Computed values

## α-magnesium antimonide
r²SCAN + spin-orbit coupling results
remark: The undoped crystal's own electrons and holes change the coefficient by 10 μV/K or more up to 10¹⁸ per cm³ at 600 K and up to 10¹⁹ at 900 K, and the second set's often at heavier doping and lower temperature too. Those values, of which some even have their sign reversed, hang on the gap, and on giving electrons and holes the same relaxation time. r2SCAN usually makes a gap too narrow. HSE06 gives these bands a gap of 0.48 eV
a-axis Seebeck coefficient α_a (undoped, T = 300 K): -610 uV/K
a-axis Seebeck coefficient α_a (undoped, T = 600 K): -412 uV/K
a-axis Seebeck coefficient α_a (undoped, T = 900 K): -330 uV/K
thermoelectric power of the undoped crystal parallel to the c axis at 300 K: 228 uV/K
thermoelectric power of the undoped crystal parallel to the c axis at 600 K: 73 uV/K
thermoelectric power of the undoped crystal parallel to the c axis at 900 K: 24 uV/K

## pyrargyrite silver thioantimonite
HSE06 + spin-orbit coupling results
S (undoped, 900 K): -14 uV/K

## MgCdSn2P4 (I-4, No. 82)
r²SCAN + spin-orbit coupling results
a-axis Seebeck coefficient α_a (undoped, T = 900 K): -433 uV/K
thermoelectric power of the undoped crystal parallel to the c axis at 900 K: -355 uV/K

## Ca4SbPO (I4mm, No. 107)
HSE06 + spin-orbit coupling results
a-axis Seebeck coefficient α_a (undoped, T = 900 K): -252 uV/K
thermoelectric power of the undoped crystal parallel to the c axis at 900 K: -389 uV/K

## HoMgIn (P-62m, No. 189)
hybrid DFT (HSE06) results
S (undoped, 300 K): -12 uV/K
S (undoped, 600 K): -22 uV/K
S (undoped, 900 K): -27 uV/K

## AuInSnSe3 (Cmcm, No. 63)
r²SCAN + spin-orbit coupling results
remark: The undoped crystal's own electrons and holes change the coefficient by 10 μV/K or more up to 10¹⁹ per cm³ at 600 K and up to 10¹⁹ at 900 K, and the second set's often at heavier doping and lower temperature too. Those values hang on the gap, and on giving electrons and holes the same relaxation time. r2SCAN usually makes a gap too narrow. HSE06 gives these bands a gap of 0.63 eV
a-axis Seebeck coefficient α_a (undoped, T = 300 K): -384 uV/K
a-axis Seebeck coefficient α_a (undoped, T = 600 K): -182 uV/K
a-axis Seebeck coefficient α_a (undoped, T = 900 K): -103 uV/K
S_b (undoped, 300 K): 387 uV/K
S_b (undoped, 600 K): 170 uV/K
S_b (undoped, 900 K): 114 uV/K

## BaCuScSe3 (Cmcm, No. 63)
HSE06 + spin-orbit coupling results
a-axis Seebeck coefficient α_a (undoped, T = 900 K): -198 uV/K
S_b (undoped, 900 K): -225 uV/K
thermoelectric power of the undoped crystal parallel to the c axis at 900 K: 279 uV/K

## BaCaMgAs2 (Cmc2_1, No. 36)
r²SCAN + spin-orbit coupling results
remark: The undoped crystal's own electrons and holes change the coefficient by 10 μV/K or more up to 10¹⁸ per cm³ at 900 K, and the second set's often at heavier doping and lower temperature too. Those values hang on the gap, and on giving electrons and holes the same relaxation time. r2SCAN usually makes a gap too narrow. HSE06 gives these bands a gap of 1.19 eV
S (undoped, 600 K): -157 uV/K
S (undoped, 900 K): -145 uV/K

## HfPtGe (Pnma, No. 62)
HSE06 + spin-orbit coupling results
thermoelectric power of the undoped crystal parallel to the c axis at 300 K: -11 uV/K
thermoelectric power of the undoped crystal parallel to the c axis at 600 K: -21 uV/K
thermoelectric power of the undoped crystal parallel to the c axis at 900 K: -36 uV/K

## 2H-copper gallium oxide
r²SCAN + spin-orbit coupling results
remark: The undoped crystal's own electrons and holes change the coefficient by 10 μV/K or more up to 10¹⁸ per cm³ at 900 K, and the second set's often at heavier doping and lower temperature too. Those values hang on the gap, and on giving electrons and holes the same relaxation time. r2SCAN usually makes a gap too narrow. HSE06 gives these bands a gap of 2.44 eV
S (undoped, 900 K): -418 uV/K

## AgMg2InSe4 (I-42m)
r²SCAN + spin-orbit coupling results
a-axis Seebeck coefficient α_a (undoped, T = 900 K): -736 uV/K
thermoelectric power of the undoped crystal parallel to the c axis at 900 K: -778 uV/K

## ordered Cd0.5Zn0.5O (Pna2_1, No. 33)
HSE06 + spin-orbit coupling results
S (undoped, 900 K): -704 uV/K

## AgAlSnS4 (Imma, No. 74)
HSE06 + spin-orbit coupling results
S (undoped, 900 K): -439 uV/K

## Bi2Te2S (P2_1/m, No. 11)
r²SCAN + spin-orbit coupling results
remark: The undoped crystal's own electrons and holes change the coefficient by 10 μV/K or more up to 10¹⁹ per cm³ at 300 K, up to 10²⁰ at 600 K and up to 10²¹ at 900 K, and the second set's often at heavier doping and lower temperature too. Those values, of which some even have their sign reversed, hang on the gap, and on giving electrons and holes the same relaxation time. r2SCAN usually makes a gap too narrow. HSE06 gives these bands a gap of 0.18 eV
S (undoped, 300 K): -173 uV/K
S (undoped, 600 K): -161 uV/K
S (undoped, 900 K): -149 uV/K

## Ca2Sb2O2Se3 (C2/m, No. 12)
HSE06 + spin-orbit coupling results
intrinsic Seebeck coefficient along the least conductive principal axis at 300 K: 234 uV/K
intrinsic Seebeck coefficient along the least conductive principal axis at 600 K: 131 uV/K
intrinsic Seebeck coefficient along the least conductive principal axis at 900 K: 118 uV/K

## As2Te2S (P-1, No. 2)
HSE06 + spin-orbit coupling results
S (undoped, 600 K): -350 uV/K
S (undoped, 900 K): -285 uV/K